First-principles data

Task: estimate the r2SCAN+D3(BJ)-ATM result for a sheet of 1T-TiTe2 (space group P-3m1) (1 layer).
Answer: cleavage energy 0.34 J/m2